First-principles data

Crystal & Symmetry & Method & Result \\
\hline
B4PAs2Sb & R3m & HSE & calculated widest gap near the Fermi level 1.166 eV; calculated gap between filled and empty levels 1.166 eV \\
BaSe$_3$ & C2/m, no. 12 & rev-vdW-DF2 & lowest optical phonon at the zone centre (negative if imaginary) -149.0 cm⁻¹ \\
Sr2MnO2Cl2 & I4/mmm & HSE & calculated band gap 1.40 eV \\
CaFeSi & P4/nmm & r²SCAN & elastic constant (C11) 139 GPa; elastic constant (C12) 22.2 GPa; elastic constant (C13) 42.9 GPa; elastic constant (C33) 82.6 GPa; elastic constant (C44) 42.5 GPa; elastic constant (C66) 59.8 GPa \\